| Formula | Space group | Theory | Result |
|---|---|---|---|
| tetragonal Pt5GeAs | No. 123 | r2SCAN meta-GGA | ⟨q_Bader⟩(Pt) -0.25 e; ⟨q_Bader⟩(Ge) 0.79 e; ⟨q_Bader⟩(As) 0.45 e |
| triclinic TeS | No. 1 | r²SCAN+rVV10 | ⟨q_Bader⟩(Te) 0.39 e; ⟨q_Bader⟩(S) -0.39 e |
| monoclinic Sn4Au3Pd | No. 13 | r2SCAN meta-GGA | ⟨q_Bader⟩(Pd) -0.61 e; ⟨q_Bader⟩(Au) -0.73 e; ⟨q_Bader⟩(Sn) 0.70 e |
| rhombohedral Ga12Zn6Ba | No. 166 | r2SCAN meta-GGA | ⟨q_Bader⟩(Ba) 1.28 e; ⟨q_Bader⟩(Zn) -0.06 e; ⟨q_Bader⟩(Ga) -0.08 e |
| triclinic C16H10N2O3 | No. 2 | r²SCAN+rVV10 | ⟨q_Bader⟩(C) 0.26 e; ⟨q_Bader⟩(H) 0.09 e; ⟨q_Bader⟩(O) -1.19 e; ⟨q_Bader⟩(N) -0.79 e |
| trigonal CeLi2Br6 | No. 163 | r²SCAN+rVV10 | ⟨q_Bader⟩(Li) 0.91 e; ⟨q_Bader⟩(Ce) 2.05 e; ⟨q_Bader⟩(Br) -0.64 e |
| monoclinic ThRb2CsI8 | No. 10 | r²SCAN+rVV10 | ⟨q_Bader⟩(Cs) 0.86 e; ⟨q_Bader⟩(Rb) 0.83 e; ⟨q_Bader⟩(Th) 2.23 e; ⟨q_Bader⟩(I) -0.59 e |
| orthorhombic EuSrSi | No. 62 | r2SCAN meta-GGA | ⟨q_Bader⟩(Sr) 1.28 e; ⟨q_Bader⟩(Eu) 1.06 e; ⟨q_Bader⟩(Si) -2.35 e |
| monoclinic C8H6ClNO | No. 14 | r²SCAN+rVV10 | ⟨q_Bader⟩(C) 0.24 e; ⟨q_Bader⟩(H) 0.16 e; ⟨q_Bader⟩(O) -1.26 e; ⟨q_Bader⟩(N) -1.36 e; ⟨q_Bader⟩(Cl) -0.27 e |
| monoclinic C13H9N5O5Zn | No. 15 | r²SCAN+rVV10 | ⟨q_Bader⟩(Zn) 1.41 e; ⟨q_Bader⟩(C) 0.48 e; ⟨q_Bader⟩(O) -0.86 e; ⟨q_Bader⟩(N) -0.89 e; ⟨q_Bader⟩(H) 0.13 e |
| ZrNiAs | P-6m2 | r2SCAN meta-GGA | ⟨q_Bader⟩(Zr) 1.68 e; ⟨q_Bader⟩(Ni) -0.63 e; ⟨q_Bader⟩(As) -1.05 e |
| tetragonal PuI4O12 | No. 86 | r²SCAN+rVV10 | ⟨q_Bader⟩(Pu) 2.63 e; ⟨q_Bader⟩(I) 2.71 e; ⟨q_Bader⟩(O) -1.12 e |
| orthorhombic Nb3TaZr | No. 63 | r2SCAN meta-GGA | ⟨q_Bader⟩(Zr) 0.73 e; ⟨q_Bader⟩(Ta) -0.12 e; ⟨q_Bader⟩(Nb) -0.20 e |
| tetragonal Al4InAu3La2 | No. 115 | r2SCAN meta-GGA | ⟨q_Bader⟩(La) 1.54 e; ⟨q_Bader⟩(Au) -2.62 e; ⟨q_Bader⟩(In) -0.74 e; ⟨q_Bader⟩(Al) 1.38 e |
| monoclinic NiTaCsS3 | No. 11 | r2SCAN meta-GGA | ⟨q_Bader⟩(Cs) 0.81 e; ⟨q_Bader⟩(Ni) 0.31 e; ⟨q_Bader⟩(Ta) 2.00 e; ⟨q_Bader⟩(S) -1.04 e |
| B2 MoW | No. 221 | r2SCAN meta-GGA | ⟨q_Bader⟩(W) -0.06 e; ⟨q_Bader⟩(Mo) 0.06 e |